Calculated properties

DFT (r2SCAN) gives Bi$_2$CuTiO$_6$ [P2$_1$/c] a distance to the next valence band of its spin of 0.14 eV. r2SCAN+rVV10 gives YAgPuS$_4$ [Imma] a distance to the next valence band of its spin of 0.14 eV. DFT (r2SCAN) predicts that CsTlIrF$_6$ [P312] has a distance to the next valence band of its spin of 0.10 eV. r2SCAN+rVV10 predicts that K3Nd3US8 [R-3m] has a distance to the next valence band of its spin of 0.27 eV. r2SCAN+U predicts that MnFe(PO$_4$)$_2$ [Pmc2$_1$] has a distance to the next valence band of its spin of 0.37 eV. DFT (r2SCAN) gives Sr$_2$OsO$_5$(OH) [P1] a distance to the next valence band of its spin of 1.49 eV.